Computed values

## TbCl₂F (space group C2/c)
DFT-r2SCAN results
field gradient Vzz (Cl): -7.26 ×10²¹ V/m²
field gradient's asymmetry (Cl): 0.51
quadrupole coupling size (Cl): 14.3 MHz
highest NQR line (Cl): 7.48 MHz
field gradient Vzz (F): 5.88 ×10²¹ V/m²
field gradient's asymmetry (F): 0.37